{"compound": "SrMg5Pd2", "space_group": "Immm", "method": "optPBE-vdW", "cell volume V (Z = 2) [Å³]": 371.3}
{"compound": "Mn3CoNi12", "space_group": "P4/mmm", "method": "DFT-r2SCAN", "conventional cell volume [Å³]": 176.6, "number of atoms in the cell": 16, "volume per atom [Å³]": 11.04}
{"compound": "ordered AlSb0.25As0.75", "space_group": "Pmn21", "method": "r2SCAN+rVV10", "volume of the conventional unit cell (16 atoms) [Å³]": 387.4}
{"compound": "V6In2N", "space_group": "Fm-3m", "method": "DFT-r2SCAN", "cell volume V (36 atoms) [Å³]": 494.7, "volume per atom [Å³]": 13.74}
{"compound": "HfTiSn", "space_group": "I4mm", "method": "DFT-r2SCAN", "unit cell volume [Å³]": 120.0, "number of atoms in the cell": 6}
{"compound": "Au2AgCu2In", "space_group": "P3m1", "method": "DFT-PBEsol", "volume of the conventional unit cell [Å³]": 96.17, "number of atoms in the cell": 6}
{"compound": "Tl3AsSe3", "space_group": "R3m", "method": "revPBE+D3", "cell volume V (hexagonal axes, Z = 3) [Å³]": 592.2}
{"compound": "TbGd2Pd", "space_group": "Pnma", "method": "PBE+U", "unit cell volume (Z = 4) [Å³]": 459.5}
{"compound": "LiNO3", "space_group": "R-3c", "method": "DFT-PBE", "cell volume V (hexagonal axes, Z = 6) [Å³]": 300.8}
{"compound": "InBN2", "space_group": "P-6m2", "method": "rev-vdW-DF2", "cell volume (4 atoms) [Å³]": 60.94}
{"compound": "SnAu", "space_group": "Pm-3m", "method": "DFT-r2SCAN", "volume of the conventional unit cell [Å³]": 43.62, "number of formula units Z": 1, "volume per atom [Å³]": 21.81}
{"compound": "ordered Ge0.5Si0.5O2", "space_group": "Cmmm", "method": "DFT-PBEsol", "volume of the unit cell [Å³]": 103.4, "number of atoms in the cell": 12}